| Crystal | Space group | System | experiment | Theory | Remark | Result |
|---|---|---|---|---|---|---|
| AlMn2Cr2 | R-3m, no. 166 | double counting: fixed, bands: pbesol, kelvin: 600 | - | PBEsol+DMFT at 600 K with a fixed double counting, paramagnetic | - | band gap of the paramagnetic state from DMFT 0.0 eV; m*/m_band (DMFT) 3.28; γ_DMFT per f.u. 32.0 mJ/(mol K²); largest PM-state long-lived site magnetic moment along one axis calculated with DMFT 1.93 μB; largest DMFT instantaneous on-site magnetic moment (z component) 2.77 μB |
| HgCu2SiSeS3 | Cm, no. 8 | negative charge carriers (e⁻) | - | r2SCAN with spin–orbit coupling | The undoped crystal's own electrons and holes change the coefficient by 10 μV/K or more up to 10¹⁹ per cm³ at 900 K, and the second set's often at heavier doping and lower temperature too. Those values hang on the gap, and on giving electrons and holes the same relaxation time. r2SCAN usually makes a gap too narrow. HSE06 gives these bands a gap of 1.39 eV | largest ratio of power factor to scattering time at 300 K 5.6 ×10¹⁰ W/(m K² s); largest ratio of power factor to scattering time at 600 K 17 ×10¹⁰ W/(m K² s); largest ratio of power factor to scattering time at 900 K 31 ×10¹⁰ W/(m K² s) |
| C | Fd-3m | +3% shear strain between [110] and [001] | - | PBEsol | - | strain-induced change in total energy 9.047 meV/atom; τ 17.18 GPa |
| LaCuZr2N4 | Cmcm | (001) surface, ending in half a plane of LaCuN over N, from the bulk band edges | - | HSE06 | - | CBM depth below vacuum 2.63 eV |
| AlN | - | nitrogen interstitial | - | HSE06 | - | (−1/0) thermodynamic transition level above the valence band edge 2.71 eV; (−1/0) thermodynamic transition level below the conduction band edge 2.89 eV; (−3/−1) thermodynamic transition level above the valence band edge 5.01 eV; (−3/−1) thermodynamic transition level below the conduction band edge 0.58 eV |
| AlCdAgTe3 | Cm, no. 8 | - | - | r2SCAN+rVV10 | - | conduction-band density-of-states effective mass 0.14 m_0; Nc at 300 K 1.3e+18 per cm³; spacing of the two lowest CBs 1.03 eV; hole mass 0.53 m_0; density of states effective mass of holes 1.7 m_0; valence band effective density of states Nv at 300 K 5.5e+19 per cm³ |
| Co3Al5O12 | R3 | (11-20) surface, no spin | - | r2SCAN | may be polar | surface energy per unit area 2.40 J/m2 |
| R-3m BaNiF6(11-20) on P63/mmc GaS(0001) | - | - | - | r2SCAN+rVV10 | - | separation work 0.26 J/m2; minimum interfacial distance 2.76 Å; potential step due to the interface dipole 1.11 eV |
| YSc2InN4 | Cmmm | -0.5% biaxial strain in the (001) plane | - | r2SCAN | without LO-TO splitting | highest Γ-point phonon frequency 639 cm-1 |
| BaO2 | Pnma, no. 62 | - | - | r2SCAN | - | average QTAIM atomic volume of Ba 22.9 Å³; average QTAIM atomic volume of O 13.6 Å³ |
| ordered Ba0.5Sr0.5La2BeO5 | P2_1, no. 4 | - | - | r2SCAN | - | modulus of rigidity (G) 60 GPa; E-modulus 156 GPa |
| Ru3V2Sc | P4/mmm, no. 123 | - | - | r2SCAN | - | modulus of rigidity (G) 99.2 GPa; E-modulus 258 GPa; Poisson's ratio σ 0.30; density 8.71 g/cc; bulk modulus (K) 213 GPa; universal elastic anisotropy index 0.11 |
| BiMg2KRbSb | C2, no. 5 | - | - | HSE06 | - | calculated E_gap 1.41 eV |
| Ga5In2As7 | I-4m2, no. 119 | - | - | PET-OMAD-S (machine-learned potential) | - | lowest optical phonon frequency at Γ (imaginary shown as negative) 38.18 cm-1; directionally averaged lattice thermal conductivity κL at 300 K 13.36 W/m·K; κL (⊥ c, 300 K) 15.67 W/m·K; isotropic average of the lattice thermal conductivity tensor at 300 K in the absence of isotopic disorder 13.45 W/m·K |
| W2V2Nb3 | C2/m, no. 12 | - | - | r2SCAN | - | Fermi-level DOS projected onto Nb 4d orbitals (per eV per Nb atom) 0.88; Fermi-level DOS projected onto V 3d orbitals (per eV per V atom) 1.47; Fermi-level DOS projected onto W 5d orbitals (per eV per W atom) 0.53 |
| CdAsP | I2_12_12_1, no. 24 | calculated at 300 K | - | r2SCAN | - | median MFP of heat-carrying phonons 72 nm; median velocity of the phonons responsible for heat conduction 2.0 km/s; median lifetime of the phonons responsible for heat conduction 34 ps |
| Hf2La2O7 | P2_1, no. 4 | - | - | r2SCAN | - | calculated nonpolar reference bandgap 4.89 eV |
| Cu3CeRb2F12 | Cm, no. 8 | - | - | r2SCAN | - | conduction-band density-of-states effective mass 35 m_0; Nc at 300 K 5.3e+21 per cm³; energy of the next same-spin conduction band above the lowest conduction band 0.12 eV; energy of the opposite-spin conduction band minimum above the CBM 0.01 eV; density of states effective mass of holes 19 m_0; valence band effective density of states Nv at 300 K 2.1e+21 per cm³ |
| Y3NS2 | Immm, no. 71 | - | - | r2SCAN | - | nitrogen electric field gradient (Vzz) 2.39 ×10²¹ V/m²; asymmetry parameter of the electric field gradient at N 0.09; magnitude of e²qQ/h at the N site 1.18 MHz; highest-frequency N NQR line 0.912 MHz; sulfur electric field gradient (Vzz) 1.29 ×10²¹ V/m²; asymmetry parameter of the electric field gradient at S 0.28 |
| Cr5P3 | P6_3/mcm, no. 193 | - | - | r2SCAN | - | density 6.15 g/cc |
| Cu3Au-type Pt3Cr | - | - | ordered moment 2.22 μB (for Cr, 300 K, ordered alloy) | LAK | - | electronic density of states near the Fermi level (within about 0.2 eV) 1.322 states/eV per atom; spin polarisation near the Fermi level 49.14 %; maximum local spin moment 3.266 μB |
| MgCu2-type Rh2Ba | - | - | - | r2SCAN | - | cell volume per atom 20.2 A^3/atom |
| TiAl2I4Br4 | C2/m, no. 12 | - | - | r2SCAN+U+rVV10 | - | abs(m_spin) on Ti (SOC) 1.63 μB |
| ZnMg5O6 | C2/m, no. 12 | - | - | r2SCAN | - | density 4.18 g/cc; E_compound − E_competing phases 15 meV/atom; E_coh per atom 4.99 eV atom⁻¹ |
| USeI | Pmmn, no. 59 | - | - | r2SCAN+rVV10 | - | electron band mass 2.40 m_0 |
| Ag3Mn3O4 | R-3m, no. 166 | - | - | HSE06 | not the ground state | formation energy -0.59 eV atom⁻¹ |
| InSbTe3 | P2_1/m, no. 11 | - | - | r2SCAN+rVV10 | - | average on-site IFC (In) 68 N/m; average on-site IFC (Sb) 79 N/m; average on-site IFC (Te) 71 N/m |
| (100) CsCl-type CoSc surface | - | outermost layer a half layer of Co, subsurface Sc | - | r2SCAN | - | isotropic surface stress f (tensile positive) 0.0 N/m |
| WFeMg2O6 | P1, no. 1 | - | - | r2SCAN+U shifted to the HSE06 gap | - | calculated absorption onset relative to the band gap 0.07 eV; optical absorption edge at 10 μm⁻¹ (direct transitions only) 3.72 eV; 589 nm absorption coefficient due to k-conserving transitions 0.00 per μm; photovoltaic efficiency limit of a 0.5 μm film from direct optical transitions 13.4 % |
| Ni2ThP2 | Pnma, no. 62 | - | - | r2SCAN | - | density of states at the Fermi level with spin-orbit coupling 0.48 per eV per atom |
| UPt3Cs2S6 | Fmmm, no. 69 | - | - | r2SCAN+rVV10 | - | Pt–S nearest-neighbor distance 2.35 Å; U–S nearest-neighbor distance 2.73 Å; Cs–S nearest-neighbor distance 3.37 Å |
| ordered In0.75Ga0.25Se0.75S0.25 | - | neutral vacant selenium site (site 3 of 3) in a sheet, 32-atom simulation cell | - | PBEsol | doubtful | CBM depth below vacuum 4.36 eV |